Simulation summary

Within r2SCAN, tetragonal ordered Ca3Mg0.5Zn0.5 (I4/mmm, tetragonal) is found to have a spectral width of the hyperbolic regime of 0.00 eV and an absorptive part ε2 of the interband dielectric function averaged from 800 to 2500 nm of 20. Within MS2, ZnCuSn2O6 (R3) is found to have a net magnetic moment μ of 0.10 Bohr magnetons per atom. Within r2SCAN, Sc6Sn2B (Fm-3m) is found to have an average partial charge on scandium by Bader partitioning of 1.26 e, an average partial charge on tin by Bader partitioning of -2.30 e and an average partial charge on boron by Bader partitioning of -2.51 e. orthorhombic intermetallic La3CoZn (Pmc2_1, orthorhombic) was studied in r2SCAN, where its mass density equals 6.70 g/cm^3, its energy above the convex hull of competing phases equals 94 meV per atom, its atomisation energy per atom equals 3.68 eV atom⁻¹ and its DOS at EF equals 0.79 per eV per atom.